DFT results

AlSi8As (space group No. 160), temperature: 300, grain: 20 by Boltzmann equation in r²SCAN+rVV10 => orientation-averaged phonon thermal conductivity at 300 K from r²SCAN Boltzmann transport calculations 63.95 W/(m K), lattice thermal conductivity along the least conductive direction at 300 K (BTE, r2SCAN) 33.12 W/(m K), r2SCAN Boltzmann-transport lattice thermal conductivity anisotropy (highest/lowest direction) at 300 K 2.40, r2SCAN BTE mode-averaged phonon linewidth normalized by frequency at 300 K 0.33 %, off-diagonal fraction κOD/κL at 300 K (BTE, r2SCAN) 0.26 %, average lattice thermal conductivity at 300 K for a grain size of 20 nm (r2SCAN+rVV10) 9.47 W/(m K)